DFT results

Crystal  Symmetry  System  Theory  Result  experiment
Na<sub>2</sub>HPO<sub>4</sub>  P2<sub>1</sub>  -  DFT (r2SCAN)  energy above the convex hull 0.0 meV atom⁻¹; crystal binding energy relative to isolated atoms 4.58 eV/atom; ρ<sub>calc</sub> 2.61 g/cm^3  Na2HPO4 (nahpoite, P21/m): density 2.58 g/cm³ (X-ray density from cell)
YPS<sub>4</sub>(213) surface  I4<sub>1</sub>/acd  S (out of PS) termination above 2 S (out of Y<sub>2</sub>S<sub>2</sub>), S, 2 S, 2 Y (out of Y<sub>2</sub>S<sub>2</sub>), P (out of PS) and P<sub>3</sub>S<sub>3</sub>, from the bulk band edges  hybrid DFT (HSE06)  conduction band minimum below the vacuum level 3.94 eV  -